- Zr<sub>2</sub>GaScNaN<sub>5</sub> (P3m1, no. 156): AFQMC on cohesion (against r2SCAN) AFQMC correction to the cohesive energy 0.10 eV per atom